Simulation summary

[G₀W₀@r2SCAN] VSbO4 (space group Pnna, #52), gap: G0W0: calculated minimum direct G0W0 band gap without excitonic effects = 2.97 eV